Calculated properties

Crystal, Symmetry, Case, Method, Remark, Result
CeGaO3, Pnma, -, r²SCAN+U, -, computed least direct gap 1.80 eV
MoOF3, Cm, -, r²SCAN+U+rVV10, -, shear modulus 43.2 GPa; Young's modulus 103 GPa; Poisson ratio 0.20; density 4.52 g/cm³; hydrostatic bulk modulus 40.0 GPa; universal anisotropy index 3.4
BiScCr2O6, R3, -, r²SCAN+U, -, computed least direct gap 2.75 eV; computed band gap with spin-orbit coupling 2.49 eV
LiAcTh2N4, Cmcm, -, r²SCAN, -, energy above hull 0.0 meV/atom; cohesive energy 6.08 eV/atom; density 9.47 g/cm³; formation energy with spin-orbit coupling -1.559 eV/atom
Cu2HgO4, I41/a, -, r²SCAN, -, shear modulus 43.4 GPa; Young's modulus 118 GPa; Poisson ratio 0.36; density 8.38 g/cm³; hydrostatic bulk modulus 136 GPa; universal anisotropy index 0.97
Sr2Pt(OH)2S2, P21/c, -, r²SCAN, -, computed band gap 1.6 eV
Bi2OF4, C2/c, electrons, HSE06 + spin-orbit coupling, -, Seebeck coefficient at 300 K (doping 1e+18 per cm³) -616 μV/K; Seebeck coefficient at 300 K (doping 1e+19 per cm³) -418 μV/K; Seebeck coefficient at 300 K (doping 1e+20 per cm³) -228 μV/K; Seebeck coefficient at 300 K (doping 1e+21 per cm³) -69 μV/K
EuUO3, Pnma, -, r²SCAN+U, -, electron density of states mass 1.2 m_e; effective density of conduction states at 300 K 3.4e+19 per cm³; distance to the next conduction band of its spin 0.04 eV; distance to the conduction bottom of the other spin 1.06 eV; hole density of states mass 49 m_e; effective density of valence states at 300 K 8.5e+21 per cm³
HfSi on InGaAs2 (001), -, -, r²SCAN with HSE06 band edges, this method failed a lab check: a barrier's change between two contacts on one III–V crystal; this method failed a lab check: a barrier's change between two nitrides or other such compounds on Si or Ge, hole barrier 0.53 eV
CoTaO4, C2/m, spin-restricted, r²SCAN+rVV10, -, formation energy -2.3 eV/atom
LaRh2Ir3, P6/mmm, -, r²SCAN, -, formation energy -0.4 eV/atom
tetragonal Nb4O5 (100) deposited on face-centered cubic Au (110), -, -, r²SCAN+rVV10, -, work of separation 2.92 J/m²; shortest distance across 2.62 Å; contact potential -0.864 eV
Ta3SbS8, P63mc, -, r²SCAN, -, permittivity at 633 nm (ε1) 6.2; permittivity at 633 nm (ε2) 12
Zr2Co2In, P4/mbm, -, r²SCAN, -, formation energy -0.3 eV/atom
Ca2Nb2O7, Fd-3m, -, "the study of doping limits (r²SCAN, against HSE06's band edges)", -, n-type doping limit below the conduction-band bottom 0.44 eV; p-type doping limit above the valence-band top 0.85 eV
TiFeGe, P-62m, -, r²SCAN, -, states at the Fermi level per eV per atom of its element (Ti 3d) 0.71; states at the Fermi level per eV per atom of its element (Fe 3d) 0.59; states at the Fermi level per eV per atom of its element (Ge 4s) 0.007; states at the Fermi level per eV per atom of its element (Ge 4p) 0.15
Rb4O, Pbam, -, optB86b-vdW, -, density 2.36 g/cm³; energy above competing phases 15 meV/atom; states at Fermi level 0.39 per eV per atom
BaSnS3, Pnma, -, HSE06, -, volume 25 Å³/atom
MgB4, Pnma, electrons, r²SCAN + spin-orbit coupling, "The undoped crystal's own electrons and holes change the coefficient by 10 μV/K or more up to 10¹⁹ per cm³ at 600 K and up to 10¹⁹ at 900 K, and the second set's often at heavier doping and lower temperature too. Those values, of which some even have their sign reversed, hang on the gap, and on giving electrons and holes the same relaxation time. r2SCAN usually makes a gap too narrow. HSE06 gives these bands a gap of 0.67 eV", highest power factor over relaxation time (300 K) 19 ×10¹⁰ W/(m K² s); highest power factor over relaxation time (600 K) 44 ×10¹⁰ W/(m K² s); highest power factor over relaxation time (900 K) 68 ×10¹⁰ W/(m K² s)
Cu2CdGeTe2S2, Fmm2, holes, HSE06 + spin-orbit coupling, -, Seebeck coefficient at 300 K (doping 1e+18 per cm³) 430 μV/K; Seebeck coefficient at 300 K (doping 1e+19 per cm³) 247 μV/K; Seebeck coefficient at 300 K (doping 1e+20 per cm³) 126 μV/K; Seebeck coefficient at 300 K (doping 1e+21 per cm³) 66 μV/K
Y2MoO6, C2/c, oxygen interstitial, "the study of a defect (r²SCAN, against HSE06's band edges)", -, "defect's formation energy in mid-gap, under the growth that favours it 2.45 eV; interstitial's formation energy in mid-gap, from its element 1.35 eV"
stage-2 LiC12, -, -, r²SCAN+rVV10, -, formation energy 0.0 eV/atom
Ba6Rh2PdAu, R3, -, r²SCAN, -, field gradient Vzz (Pd) -3.18 ×10²¹ V/m²; field gradient's asymmetry (Pd) 0.00; quadrupole coupling size (Pd) 50.8 MHz; highest NQR line (Pd) 15.2 MHz
ScMg2In, P4/mmm, -, r²SCAN, "metallic, and in good metals electrons carry most of the heat", bulk over shear modulus 1.94; longitudinal sound speed 4.91 km/s; transverse sound speed 2.71 km/s; mean sound speed 3.02 km/s; Debye temperature 321 K; minimum lattice thermal conductivity 0.73 W/(m K)